Ga9Cu2Sc3 (space group Immm, no. 71) was studied in r²SCAN, where its electronic density of states near the Fermi level (within about 0.4 eV) equals 0.322 states/eV per atom.
An antimony dopant on a tin site (SbSn) in Sn4Ir4Ca3 (space group I-42m, no. 121) (1 out of 12) was studied in GGA-PBEsol, where its electronic density of states near the Fermi level (within about 0.4 eV) equals 0.445 states/eV per atom.
AuPd3Ni2 (space group Cmmm, no. 65) was studied in r²SCAN, where its electronic density of states near the Fermi level (within about 0.4 eV) equals 1.069 states/eV per atom, its spin polarization near EF equals -65.09 % and its max. atomic spin moment ms equals 0.917 μB.
A silicon dopant on an antimony site (SiSb) (site 3 of 3) in GaBPSb (space group Cm, no. 8) (1 out of 6) was studied in WC, where its electronic density of states near the Fermi level (within about 0.4 eV) equals 0.085 states/eV per atom.
PbSn3Pd2 (space group Pn-3m, no. 224) was studied in GGA-PBEsol (remark: doubtful), where its electronic density of states near the Fermi level (within about 0.4 eV) equals 0.401 states/eV per atom.
An iron dopant on a vanadium site (Fe_{V}) in Rh5VMg2B2 (space group P4/mbm, no. 127) (1 out of 4) was studied in HSE06, where its electronic density of states near the Fermi level (within about 0.4 eV) equals 0.196 states/eV per atom, its spin polarization near EF equals 13.80 %, its net spin magnetisation per cell equals 5.931 μB and its max. atomic spin moment ms equals 3.709 μB.
Within GGA-PBEsol, AlTiB4 (space group P6/mmm, no. 191) (+1.5% (11-20) biaxial strain) is found to have an electronic density of states near the Fermi level (within about 0.4 eV) of 0.209 states/eV per atom, a strain energy Es of 6.379 meV atom⁻¹ and an avg. in-plane stress (+ = tension) of 7.979 GPa.
Within r²SCAN, Al5CuNi4 (space group P4/mmm, no. 123) is found to have an electronic density of states near the Fermi level (within about 0.4 eV) of 0.347 states/eV per atom.
Within r²SCAN, Fe2AlGe (space group P4/mmm) is found to have an electronic density of states near the Fermi level (within about 0.4 eV) of 0.759 states/eV per atom, a spin polarization near EF of -27.72 % and a max. atomic spin moment ms of 0.162 μB.
Within MS-PBEl, δ-Al3Pd2 (space group P-3m1, no. 164) is found to have an electronic density of states near the Fermi level (within about 0.4 eV) of 0.235 states/eV per atom.
Ir2TiHf (space group P4/mmm, no. 123) (1/1 SL) was studied in WC, where its electronic density of states near the Fermi level (within about 0.4 eV) equals 0.885 states/eV per atom.
Within SOGGA, InMg2N (space group R-3m, no. 166) (remark: doubtful) is found to have an electronic density of states near the Fermi level (within about 0.4 eV) of 0.238 states/eV per atom.
Within optB88-vdW, InAgAu (space group I4mm, no. 107) is found to have an electronic density of states near the Fermi level (within about 0.4 eV) of 0.281 states/eV per atom.
V2Ti2GeSi (space group P4mm, no. 99) was studied in vdW-DF3-opt2, where its electronic density of states near the Fermi level (within about 0.4 eV) equals 0.600 states/eV per atom.
Neutral interstitial boron (B_{i}) in NbZr3HfN5 (space group R3m, no. 160) (cell size N_atoms = 30) was studied in HSE06, where its electronic density of states near the Fermi level (within about 0.4 eV) equals 0.250 states/eV per atom.
In6Hf4ZnMg (space group C2/m, no. 12) was studied in r2SCAN+SOC, where its electronic density of states near the Fermi level (within about 0.4 eV) equals 0.364 states/eV per atom.
Au2NiPd3 (space group P4/mmm, no. 123) (ferromagnetic) was studied in WC, where its electronic density of states near the Fermi level (within about 0.4 eV) equals 1.005 states/eV per atom, its spin polarization near EF equals -35.26 % and its max. atomic spin moment ms equals 0.864 μB.
Mn2W (space group Fd-3m, no. 227) was studied in r²SCAN, where its electronic density of states near the Fermi level (within about 0.4 eV) equals 1.197 states/eV per atom.
Ti2MoCo6Al3 (space group P4/mmm) was studied in LDA, where its electronic density of states near the Fermi level (within about 0.4 eV) equals 0.822 states/eV per atom and its max. atomic spin moment ms equals 0.006 μB.
Within r²SCAN, a niobium dopant on a tantalum site (NbTa) in TaHfC2 (space group R-3m, no. 166) (1 out of 7) is found to have an electronic density of states near the Fermi level (within about 0.4 eV) of 0.263 states/eV per atom.
Pt4S3Se2Te3 (space group P3m1, no. 156) was studied in rev-vdW-DF2 (remark: doubtful), where its electronic density of states near the Fermi level (within about 0.4 eV) equals 0.525 states/eV per atom.
Within OFR2, Ni6PdCo (space group Cmmm, no. 65) is found to have an electronic density of states near the Fermi level (within about 0.4 eV) of 1.260 states/eV per atom, a spin polarization near EF of -68.91 % and a max. atomic spin moment ms of 1.813 μB.
Within LDA (VWN), CuRhIr3 (space group Cm, no. 8) is found to have an electronic density of states near the Fermi level (within about 0.4 eV) of 1.002 states/eV per atom.
Neutral antisite platinum on the tin sublattice (PtSn) (10-fold site) in Sn4Ni2Pt (space group R-3m, no. 166) (cell size N_atoms = 28) was studied in r²SCAN, where its electronic density of states near the Fermi level (within about 0.4 eV) equals 0.408 states/eV per atom.
In3Pd (space group Cmcm, no. 63) was studied in N12 (remark: doubtful: it relaxed to a cell whose proportions differ from the given one's by over 8%), where its electronic density of states near the Fermi level (within about 0.4 eV) equals 0.350 states/eV per atom.
A neutral iridium-site vacancy (VIr) in Al4Pd3Ir (space group R3, no. 146) (cell size N_atoms = 32) was studied in HSE06, where its electronic density of states near the Fermi level (within about 0.4 eV) equals 0.310 states/eV per atom.
Within revTPSS, Al3Ni3Ru2Si2 (space group Amm2, no. 38) is found to have an electronic density of states near the Fermi level (within about 0.4 eV) of 0.328 states/eV per atom.
Cr5Ti3 (space group Im-3m, no. 229) was studied in optB88-vdW (remark: doubtful), where its electronic density of states near the Fermi level (within about 0.4 eV) equals 1.376 states/eV per atom, its spin polarization near EF equals -17.68 % and its max. atomic spin moment ms equals 0.643 μB.
Within r²SCAN, Si5Ge3C2 (space group Cm, no. 8) is found to have an electronic density of states near the Fermi level (within about 0.4 eV) of 0.061 states/eV per atom.
A potassium dopant on a molybdenum site (KMo) (site 2 of 2) in δ-molybdenum mononitride (space group P6_3mc, no. 186) (1 out of 16) was studied in LDA (remark: doubtful: the cells may differ in a second way, such as a distortion that only some of them made, so their differences needn't come from the stated change), where its electronic density of states near the Fermi level (within about 0.4 eV) equals 0.397 states/eV per atom.
TiWZr2Te8 (space group C2/m, no. 12) was studied in MS-B86bl, where its electronic density of states near the Fermi level (within about 0.4 eV) equals 0.552 states/eV per atom.
Within GGA-PBEsol, neutral antisite scandium on the ruthenium sublattice (ScRu) in Ru3Sc3Ge2Si (space group P-62m, no. 189) (cell size N_atoms = 27) is found to have an electronic density of states near the Fermi level (within about 0.4 eV) of 0.427 states/eV per atom.